Mo3Al [Immm] | EAM (force field) | unit cell volume 129.0 Å³ | number of atoms in the cell 8